Q: What does a model fitted to full electron-phonon transport (PBEsol, on bands fitted to HSE06's, with spin-orbit coupling) give for Sc2ZnS4 thiospinel?
A: The best power factor with holes, as a mean over directions, by a model fitted to full matrix elements is 7.9 μW/(cm K²).